With r2SCAN meta-GGA, we obtain for BiGeO6Sb [#149] (remark: signs depend on the cell's orientation) an electrons' part of the Pockels coefficient (r22) of 0.13 pm/V and an electrons' part of the Pockels coefficient (r41) of 0.00 pm/V.
With r2SCAN meta-GGA, we obtain for strontium zinc fluoride (Sr4Zn3F14) [#189] (remark: signs depend on the cell's orientation) an electrons' part of the Pockels coefficient (r11) of 0.04 pm/V.